First-principles data

formula, space group, functional, resistivity–mean free path product along the worst axis [×10⁻¹⁶ Ω m²]
AlPdPt, "Pnma, No. 62", r2SCAN meta-GGA, 24.7